DFT results

Sr2RuBO6 in Fm-3m by HSE12s (remark: not the ground state) => cell volume V 402.8 Å³, number of formula units Z 4
Nb<sub>6</sub>Pd<sub>7</sub> in R-3m, #166 by SevenNet-l3i5 (machine-learned potential) => cell volume V (hexagonal axes, Z = 3) 649.7 Å³
In<sub>2</sub>Al<sub>3</sub>BiSb<sub>4</sub> in R3m, #160 by HSE06+D3 => cell volume V (hexagonal axes, Z = 3) 919.2 Å³
Dy<sub>3</sub>S<sub>4</sub> in I-43d, #220 by r²SCAN => cell volume V (28 atoms) 568.1 Å³, volume per atom 20.29 Å³
ordered SrGa<sub>1.5</sub>Al<sub>0.5</sub> in P-6m2, #187 by r²SCAN => cell volume V 157.4 Å³, number of atoms in the cell 6
Sc<sub>4</sub>Ru<sub>4</sub>Ga in I4mm, #107 by r²SCAN => cell volume V (18 atoms) 292.1 Å³
LuB<sub>3</sub> in Pbam, #55 by r²SCAN => cell volume V (32 atoms) 360.0 Å³, volume per atom 11.25 Å³
Ni<sub>3</sub>AgCu<sub>4</sub> in Pmm2, #25 by optPBE-vdW => cell volume V (Z = 1) 99.31 Å³
GeSe<sub>2</sub>F<sub>5</sub> in C2/m, #12 by r²SCAN+rVV10 => cell volume V 255.0 Å³, number of formula units Z 2
CeLaOs<sub>4</sub> in F-43m, #216 by PBEsol => cell volume V 438.1 Å³, number of formula units Z 4
Mg<sub>2</sub>Zn<sub>2</sub>Se<sub>3</sub>Te in Cm, #8 by r²SCAN+SOC => cell volume V 360.7 Å³, number of formula units Z 2
perovskite samarium scandium oxide by HSEsol => cell volume V (Z = 4) 246.8 Å³
aluminium by PET-MAD-S 1.6 (machine-learned potential) => cell volume V 63.72 Å³, number of atoms in the cell 4
MgPt2In in Fm-3m by SevenNet-0 (machine-learned potential) => cell volume V 275.8 Å³, number of formula units Z 4, volume per atom 17.24 Å³
Be4Te3Se in P-43m by rSCAN => cell volume V 169.6 Å³, number of atoms in the cell 8, volume per atom 21.21 Å³
InSbSTe2 in R3m by PBE+D3(BJ) => cell volume V (hexagonal axes, 15 atoms) 423.9 Å³